NaGaSi2O6 (C2/c)
functional: harmonic phonons in HSE06 (as a correction to r2SCAN's)
rms vibrational amplitude of oxygen along a single axis at 298 K with the HSE06 hybrid functional: 0.078 Å
phonon band centre ωav of O at the HSE06 level: 524 1/cm